Computed values

## CaCd2SbBr3 (P4/mmm)
DFT-r2SCAN results
unit-cell volume (7 atoms): 212.6 Å³